{"formula": "Na4PaO5", "sg": "I4/m", "xc": "r2SCAN meta-GGA", "magnetic moment [μB/formula unit]": 1.0}
{"formula": "NaFeClBr3", "sg": "P1", "xc": "N12", "magnetic moment [μB/formula unit]": 0.00}
{"formula": "KTi3NbO9", "sg": "Pmn21", "xc": "r2SCAN meta-GGA", "magnetic moment [μB/formula unit]": 0.00}
{"formula": "L12 Fe3Ga", "xc": "optPBE-vdW", "magnetic moment [μB/formula unit]": 6.95}
{"formula": "TiFe2Ge2", "sg": "I4/mmm", "xc": "r2SCAN meta-GGA", "magnetic moment [μB/formula unit]": 5.61}
{"formula": "YHfSn", "sg": "I4/mmm", "xc": "r2SCAN meta-GGA", "magnetic moment [μB/formula unit]": 1.48}
{"formula": "Fe5PtPd4", "sg": "P4/mmm", "xc": "HISS", "remark": "another spin order may be lower", "magnetic moment [μB/formula unit]": 18.17}
{"formula": "Zn3BeS4", "sg": "I-42m", "xc": "B3LYP", "magnetic moment [μB/formula unit]": 0.00}
{"formula": "orthorhombic Bi2Se3", "sg": "Pnma", "xc": "r2SCAN+D4", "magnetic moment [μB/formula unit]": 0.00}
{"formula": "FeCuGa2", "sg": "P4/mmm", "xc": "PBEsol+SOC", "remark": "another spin order may be lower", "magnetic moment [μB/formula unit]": 1.43}
{"formula": "CrSbSe3", "sg": "Pnma", "xc": "DFT (PBE)", "magnetic moment [μB/formula unit]": 3.0}
{"formula": "Na2ZrCl6", "sg": "R-3", "xc": "r2SCAN+rVV10", "magnetic moment [μB/formula unit]": 0.00}
{"formula": "La2FeGaC", "sg": "P4/mmm", "xc": "DFT (PBEsol)", "magnetic moment [μB/formula unit]": 0.40}
{"formula": "Ho2CdTe4", "sg": "Fd-3m", "xc": "r2SCAN meta-GGA", "remark": "4f moments left out", "magnetic moment [μB/formula unit]": 0.00}
{"formula": "La11ScIn20O48", "sg": "F222", "xc": "HSE06 hybrid DFT", "magnetic moment [μB/formula unit]": 0.00}
{"formula": "TiAg", "sg": "I41/amd", "xc": "r2SCAN-L", "remark": "another spin order may be lower", "magnetic moment [μB/formula unit]": 1.52}
{"formula": "NaInSe2", "sg": "R-3m", "xc": "r2SCANh", "magnetic moment [μB/formula unit]": 0.00}
{"formula": "NiAs-type MgPo", "sg": "P63/mmc", "xc": "r2SCAN+rVV10", "magnetic moment [μB/formula unit]": 0.00}
{"formula": "RbAu(CN)2", "sg": "R-3m", "xc": "r2SCAN meta-GGA", "magnetic moment [μB/formula unit]": 0.00}
{"formula": "RbYMnTe3", "sg": "Cmcm", "xc": "r2SCAN+rVV10", "magnetic moment [μB/formula unit]": 0.00}
{"formula": "ullmannite (NiSbS)", "xc": "DFT (PBE)", "magnetic moment [μB/formula unit]": 0.00}
{"formula": "C19H11Cl2CuN3OS2", "sg": "P-1", "xc": "r2SCAN+rVV10", "magnetic moment [μB/formula unit]": 0.00}
{"formula": "C36 TaCo2", "sg": "P63/mmc", "xc": "optB86b-vdW", "magnetic moment [μB/formula unit]": 0.01}
{"formula": "LiSc2Ir", "sg": "P4/mmm", "xc": "DFT (PBEsol)", "magnetic moment [μB/formula unit]": 0.00}